Ba2TbTaO6 in No. 225
functional: r²SCAN shifted to the HSE06 gap
remark: 4f levels left out
RI (long-wavelength limit): 2.01
electronic contribution to the dielectric constant: 4.05
refractive index at 589 nm: 2.05
Abbe no.: 36
energy at which direct absorption first reaches 1 per micrometre: 5.15 eV
calculated E_onset − E_g: 0.20 eV

Ac2O2(CN2) in P-3m1
functional: r²SCAN shifted to the HSE06 gap
RI (long-wavelength limit): 1.92
electronic contribution to the dielectric constant: 3.68
refractive index at 589 nm: 1.95
optical anisotropy Δn in the long-wavelength limit: 0.279
birefringence value (Δn) at λ = 589 nm: 0.305
Abbe no.: 37

BaAg2GeSe2S2 in C2
functional: r²SCAN+rVV10 shifted to the HSE06 gap
RI (long-wavelength limit): 2.54
electronic contribution to the dielectric constant: 6.44
refractive index at 589 nm: 2.74
optical anisotropy Δn in the long-wavelength limit: 0.169
birefringence value (Δn) at λ = 589 nm: 0.232
energy at which direct absorption first reaches 1 per micrometre: 2.56 eV

Ag4BrClF2 in No. 59
functional: r²SCAN shifted to the HSE06 gap
RI (long-wavelength limit): 2.02
electronic contribution to the dielectric constant: 4.08
refractive index at 589 nm: 2.12
optical anisotropy Δn in the long-wavelength limit: 0.095
birefringence value (Δn) at λ = 589 nm: 0.120
energy at which direct absorption first reaches 1 per micrometre: 2.82 eV

Ba2Ca(PO4)2 in No. 12
functional: r²SCAN shifted to the HSE06 gap
RI (long-wavelength limit): 1.61
electronic contribution to the dielectric constant: 2.59
refractive index at 589 nm: 1.62
optical anisotropy Δn in the long-wavelength limit: 0.013
birefringence value (Δn) at λ = 589 nm: 0.013
Abbe no.: 65

Na2NdSmS4 in No. 10
functional: r²SCAN shifted to the HSE06 gap
RI (long-wavelength limit): 2.24
electronic contribution to the dielectric constant: 5.02
refractive index at 589 nm: 2.36
optical anisotropy Δn in the long-wavelength limit: 0.124
birefringence value (Δn) at λ = 589 nm: 0.153
Abbe no.: 13

K3Er2BiTe6 in No. 12
functional: r²SCAN+rVV10 shifted to the HSE06 gap
RI (long-wavelength limit): 2.70
electronic contribution to the dielectric constant: 7.27
refractive index at 589 nm: 3.05
optical anisotropy Δn in the long-wavelength limit: 0.225
birefringence value (Δn) at λ = 589 nm: 0.378
Abbe no.: 5.3

Sn2Sb2Te4S in No. 164
functional: r²SCAN+rVV10 shifted to the HSE06 gap
RI (long-wavelength limit): 6.03
electronic contribution to the dielectric constant: 36.3
refractive index at 589 nm: 5.15
optical anisotropy Δn in the long-wavelength limit: 0.309
birefringence value (Δn) at λ = 589 nm: 0.951
energy at which direct absorption first reaches 1 per micrometre: 0.64 eV

Sr6Br5Cl7 in No. 38
functional: r²SCAN+rVV10 shifted to the HSE06 gap
RI (long-wavelength limit): 1.65
electronic contribution to the dielectric constant: 2.71
refractive index at 589 nm: 1.67
optical anisotropy Δn in the long-wavelength limit: 0.038
birefringence value (Δn) at λ = 589 nm: 0.041
Abbe no.: 41

NaGaP2Se6 in No. 163
functional: r²SCAN+rVV10 shifted to the HSE06 gap
RI (long-wavelength limit): 2.70
electronic contribution to the dielectric constant: 7.29
refractive index at 589 nm: 3.00
optical anisotropy Δn in the long-wavelength limit: 0.407
birefringence value (Δn) at λ = 589 nm: 0.593
energy at which direct absorption first reaches 1 per micrometre: 2.35 eV

CsBe2Cl5 in C2
functional: r²SCAN+rVV10 shifted to the HSE06 gap
RI (long-wavelength limit): 1.68
electronic contribution to the dielectric constant: 2.83
refractive index at 589 nm: 1.70
optical anisotropy Δn in the long-wavelength limit: 0.003
birefringence value (Δn) at λ = 589 nm: 0.004
Abbe no.: 56

Y3GaTe6 in Cmc21
functional: r²SCAN+rVV10 shifted to the HSE06 gap
RI (long-wavelength limit): 2.99
electronic contribution to the dielectric constant: 8.93
refractive index at 589 nm: 3.54
optical anisotropy Δn in the long-wavelength limit: 0.070
birefringence value (Δn) at λ = 589 nm: 0.246
energy at which direct absorption first reaches 1 per micrometre: 1.64 eV

BaAuScSe3 in Cmcm
functional: r²SCAN+rVV10 shifted to the HSE06 gap
RI (long-wavelength limit): 2.84
electronic contribution to the dielectric constant: 8.06
refractive index at 589 nm: 3.20
optical anisotropy Δn in the long-wavelength limit: 0.189
birefringence value (Δn) at λ = 589 nm: 0.278
energy at which direct absorption first reaches 1 per micrometre: 1.78 eV

CuCrP2Se6 in C2
functional: r²SCAN+rVV10 shifted to the HSE06 gap
RI (long-wavelength limit): 3.18
electronic contribution to the dielectric constant: 10.1
refractive index at 589 nm: 2.21
optical anisotropy Δn in the long-wavelength limit: 0.821
birefringence value (Δn) at λ = 589 nm: 0.424
energy at which direct absorption first reaches 1 per micrometre: 1.59 eV

quadruple perovskite PrCu3Fe4O12
functional: r²SCAN+U shifted to the HSE06 gap
remark: 4f levels left out
RI (long-wavelength limit): 2.78
electronic contribution to the dielectric constant: 7.74
refractive index at 589 nm: 3.74
energy at which direct absorption first reaches 1 per micrometre: 2.13 eV
calculated E_onset − E_g: 0.00 eV
energy at which direct absorption first reaches 10 per micrometre: 2.26 eV

Na3Nd2SmTe6 in C2/m
functional: r²SCAN+rVV10 shifted to the HSE06 gap
RI (long-wavelength limit): 2.65
electronic contribution to the dielectric constant: 7.01
refractive index at 589 nm: 3.05
optical anisotropy Δn in the long-wavelength limit: 0.173
birefringence value (Δn) at λ = 589 nm: 0.327
energy at which direct absorption first reaches 1 per micrometre: 2.68 eV

Cs2PdAt2Cl4 in No. 139
functional: r²SCAN+rVV10 shifted to the HSE06 gap
RI (long-wavelength limit): 2.64
electronic contribution to the dielectric constant: 6.95
optical anisotropy Δn in the long-wavelength limit: 1.283
birefringence value (Δn) at λ = 589 nm: 1.294
energy at which direct absorption first reaches 1 per micrometre: 1.67 eV

C22H12S2 in No. 1
functional: r²SCAN+rVV10 shifted to the HSE06 gap
RI (long-wavelength limit): 2.18
electronic contribution to the dielectric constant: 4.75
refractive index at 589 nm: 2.40
optical anisotropy Δn in the long-wavelength limit: 0.956
birefringence value (Δn) at λ = 589 nm: 1.126
energy at which direct absorption first reaches 1 per micrometre: 1.95 eV

CaCuN in No. 131
functional: r²SCAN shifted to the HSE06 gap
RI (long-wavelength limit): 2.84
electronic contribution to the dielectric constant: 8.04
refractive index at 589 nm: 3.17
optical anisotropy Δn in the long-wavelength limit: 0.425
birefringence value (Δn) at λ = 589 nm: 0.503
energy at which direct absorption first reaches 1 per micrometre: 1.45 eV

CePuCl6 in P-6
functional: r²SCAN+U shifted to the HSE06 gap
RI (long-wavelength limit): 1.84
electronic contribution to the dielectric constant: 3.39
refractive index at 589 nm: 1.87
optical anisotropy Δn in the long-wavelength limit: 0.050
birefringence value (Δn) at λ = 589 nm: 0.058
Abbe no.: 39

Na3Ag3NiF8 in R-3m
functional: r²SCAN+U shifted to the HSE06 gap
RI (long-wavelength limit): 1.55
electronic contribution to the dielectric constant: 2.40
refractive index at 589 nm: 1.57
optical anisotropy Δn in the long-wavelength limit: 0.000
birefringence value (Δn) at λ = 589 nm: 0.001
Abbe no.: 47

AuSiF6 in P-1
functional: r²SCAN shifted to the HSE06 gap
RI (long-wavelength limit): 1.57
electronic contribution to the dielectric constant: 2.45
refractive index at 589 nm: 1.59
optical anisotropy Δn in the long-wavelength limit: 0.138
birefringence value (Δn) at λ = 589 nm: 0.159
Abbe no.: 33

C18H15Br2NO2 in No. 7
functional: r²SCAN+rVV10 shifted to the HSE06 gap
RI (long-wavelength limit): 1.83
electronic contribution to the dielectric constant: 3.36
refractive index at 589 nm: 1.94
optical anisotropy Δn in the long-wavelength limit: 0.192
birefringence value (Δn) at λ = 589 nm: 0.285
Abbe no.: 7.6

Na3Ce2ScS6 in No. 12
functional: r²SCAN shifted to the HSE06 gap
RI (long-wavelength limit): 2.10
electronic contribution to the dielectric constant: 4.39
refractive index at 589 nm: 2.17
optical anisotropy Δn in the long-wavelength limit: 0.122
birefringence value (Δn) at λ = 589 nm: 0.146
Abbe no.: 18